Simulation summary

formula & space group & case & method & maximum power factor divided by relaxation time at room temperature [×10¹⁰ W/(m K² s)] & maximum power factor divided by relaxation time at 600 K [×10¹⁰ W/(m K² s)] & maximum power factor divided by relaxation time at 900 K [×10¹⁰ W/(m K² s)] \\
\hline
In7GeIrO8 & F-43m & electrons & HSE06 + spin-orbit coupling & 1.6 & 4.4 & 7.8 \\
monoclinic ZnC2O4N4H6 & Pc & holes & r2SCAN + spin-orbit coupling & 22 & 33 & 33 \\